{"formula": "ZrSe₂(0001) [P-3m1]/SnSe₂(0001) [P-3m1] stack", "xc": "r2SCAN+rVV10 with HSE06 band edges", "VBO (ZrSe₂ − SnSe₂) [eV]": 0.410, "CBO (ZrSe₂ − SnSe₂) [eV]": -0.0133}
{"formula": "VNiRhZn", "sg": "P4mm, tetragonal", "xc": "DFT (r2SCAN)", "local magnetic moment on V [μB]": 1.16, "local magnetic moment on Ni [μB]": 0.62, "local magnetic moment on Rh [μB]": 0.12}
{"formula": "2H-WS2", "sg": "P63/mmc", "case": "at 4 GPa", "experiment": "WS2 (2H, P63/mmc) at ambient pressure: band gap = 1.35 eV (bulk)", "xc": "rev-vdW-DF2", "calculated band gap Eg [eV]": 0.7}
{"formula": "Nb₂MoO₆", "sg": "P3, trigonal", "xc": "DFT (PBEsol)", "formation energy per atom [eV atom⁻¹]": -2.4}
{"formula": "Zr2NiZn3", "sg": "P63/mmc", "case": "(10-10) surface, 13.2 Å film", "xc": "AM05", "remark": "doubtful: it includes the strain energy of another functional's geometry", "surface formation energy [J m-2]": 2.1}
{"formula": "ZnInCrS₄", "sg": "Imma, orthorhombic", "xc": "DFT (r2SCAN)", "energy offset ΔE to the next same-spin valence band [eV]": 0.00}
{"formula": "Rb₃Mg₂PaSe₆", "sg": "C2/m, monoclinic", "xc": "hybrid DFT (HSE06)", "calculated Eg (direct) [eV]": 2.88, "calculated Eg (with SOC) [eV]": 2.68, "calculated min. direct gap (incl. SOC) [eV]": 2.70}
{"formula": "TiCoAl", "sg": "I4mm, tetragonal", "xc": "DFT (PBEsol)", "frequency of the lowest Γ-point optical mode (negative values denote imaginary frequencies) [cm⁻¹]": 192.7, "basal-plane ρe-ph at 300 K [μΩ cm]": 43.77, "phonon-limited electrical resistivity ρc at 300 K [μΩ cm]": 31.83, "electron-phonon mass enhancement parameter λ": 0.469, "electron mean free path at 300 K [nm]": 3.824}
{"formula": "YRh₂PdGa₄", "sg": "R-3m, rhombohedral", "case": "neutral vacant palladium site, 32-site supercell", "xc": "DFT (r2SCAN)", "mean outward displacement of first-shell atoms from the defect site [Å]": -0.153, "largest displacement of a host atom [Å]": 0.190}
{"formula": "BaAgBr₃", "sg": "C2/m, monoclinic", "xc": "r2SCAN+rVV10", "valence-band separation Ev1 − Ev2 [eV]": 0.20}
{"formula": "CsCu₃O₂", "sg": "P-3m1, trigonal", "case": "temperature: 900, bands: hse06, carriers: electrons, doping: 19", "xc": "phonons at Γ and the response to a field (r2SCAN+U)", "static relative permittivity supplied to AMSET": 7.7, "effective polar-mode energy Epo [meV]": 11}
{"formula": "BaCu₃Ga₂", "sg": "C2/m, monoclinic", "xc": "DFT (r2SCAN)", "EFG Vzz (Ba) [×10²¹ V/m²]": -11.5, "EFG asymmetry parameter η at the Ba site": 0.16, "Ba NQCC (absolute value) [MHz]": 65.6, "highest-frequency Ba NQR line [MHz]": 32.9}
{"formula": "CaIr₂Ge₄", "sg": "Pnma, orthorhombic", "xc": "DFT (r2SCAN)", "EFG Vzz (Ca) [×10²¹ V/m²]": 1.58, "EFG asymmetry parameter η at the Ca site": 0.48, "Ca NQCC (absolute value) [MHz]": 1.56, "highest-frequency Ca NQR line [MHz]": 0.326}
{"formula": "BaAl₅", "sg": "P6/mmm, hexagonal", "xc": "DFT (r2SCAN)", "bare conduction-electron plasma energy Ep [eV]": 5.93, "minimum unscreened ħω_p over polarizations [eV]": 5.47, "lowest plasmon excitation energy [eV]": 12.07, "−Re(ε)/Im(ε) at a wavelength of 633 nm": 0.32, "solar-weighted absorptance of an optically thick sample [%]": 28, "visible light transmittance of a 10 nm film [%]": 13}
{"formula": "Ag2VO2(AsO4)", "sg": "P-1", "case": "Si on As's site", "xc": "r2SCAN with HSE06 band edges", "ε(-/0) − Ev [eV]": 0.93, "Ec − ε(-/0) [eV]": 1.98}
{"formula": "Hf₄MnPd₃", "sg": "P4/mmm, tetragonal", "xc": "DFT (r2SCAN)", "compression modulus [GPa]": 165}